Simulation summary

crystal & space group & method & result \\
\hline
YBi2O4Cl & P4/mmm & DFT (PBE) & volume of the unit cell (8 atoms) 138.0 Å³ \\
Fe$_{5}$Co$_{4}$Ge & C2/m & r2SCAN meta-GGA & unit-cell volume 230.8 Å³; number of atoms in the cell 20; volume per atom 11.54 Å³ \\
Al2PAs & R3m & GFN1-xTB (tight binding) & unit cell volume (hexagonal axes) 257.4 Å³; number of formula units Z 3 \\
TiVSi4 & F222 & DFT (PBEsol) & conventional cell volume 314.0 Å³; number of atoms in the cell 24; volume per atom 13.08 Å³ \\
BiNiO3 & R3 & r²SCAN+U & volume of the unit cell (hexagonal axes, Z = 6) 369.3 Å³ \\
GeSb$_{2}$Se$_{4}$ & R$\bar{3}$m & r²SCAN+D4 & cell volume V (hexagonal axes, Z = 3) 541.8 Å³ \\
InGaS$_{2}$Se & Cmc2$_{1}$ & r²SCAN+rVV10 & unit cell volume 466.7 Å³; number of formula units Z 4; volume per atom 23.34 Å³ \\
MoRu$_{6}$ & C2/m & DFT (PBEsol) & unit cell volume 191.2 Å³; number of formula units Z 2 \\
La2PtAg & P4/mmm & PET-OMat-S (machine-learned potential) & volume of the unit cell (4 atoms) 105.5 Å³ \\
Fe$_{4}$CoSn$_{2}$ & R$\bar{3}$m & SevenNet-0 (machine-learned potential) & conventional cell volume (hexagonal axes, 21 atoms) 294.7 Å³ \\
KPu$_{2}$Cl$_{6}$ & P$\bar{3}$1m & r²SCAN+rVV10 & volume of the unit cell 290.3 Å³; number of formula units Z 1; volume per atom 32.26 Å³ \\
In$_{4}$NP$_{3}$ & Amm2 & DFT-LDA & unit cell volume 353.8 Å³; number of atoms in the cell 16 \\
pyrophanite (MnTiO3) & R-3 & PBE+U & unit cell volume (hexagonal axes) 343.8 Å³; number of formula units Z 6 \\
MgTiCuZn & F$\bar{4}$3m & DFT-LDA & volume of the unit cell 228.9 Å³; number of formula units Z 4 \\
ordered Mg$_{0.75}$Zn$_{0.25}$O & C2/m & DFT (PBEsol) & unit cell volume (16 atoms) 150.9 Å³ \\
Sc$_{2}$Ni$_{2}$In & P4/mbm & DFT (PBEsol) & volume of the unit cell (10 atoms) 165.1 Å³ \\